First-principles data

Task: estimate the r2SCAN result for YTiN [P4/nmm].
Answer: computed bandgap energy 0.0 eV

Q: What does HSE06 give for CaLaY2Te4 [#74] (Imma ordering, 46% unlike pairs)?
A: The computed bandgap energy is 0.0 eV.

Task: estimate the r2SCAN result for HfVNi2Cu2Al2 [#115].
Answer: computed bandgap energy 0.0 eV

Q: What does DD-r2SCANH with spin-orbit coupling give for La2O2Te [I4/mmm]?
A: The computed bandgap energy is 3.1 eV.